Calculated properties

r2SCAN meta-GGA gives Gd2Ni3Si5 (Ibam) a maximum local spin magnetic moment μ_spin within a sphere of 7.04 Bohr magnetons and an energy of the lowest competing magnetic order relative to the lowest altermagnetic order of -2.3 meV per magnetic atom. r2SCAN meta-GGA gives Y2Fe3Ir2B4 (Fmmm) a maximum local spin magnetic moment μ_spin within a sphere of 2.28 Bohr magnetons. r2SCAN+U gives orthorhombic Cs₂CoO₃ (Cmce) a maximum local spin magnetic moment μ_spin within a sphere of 2.84 Bohr magnetons and an energy of the lowest competing magnetic order relative to the lowest altermagnetic order of -0.4 meV per magnetic atom. r2SCAN+U gives ZnNiP2O7 (P-1) a maximum local spin magnetic moment μ_spin within a sphere of 1.71 Bohr magnetons.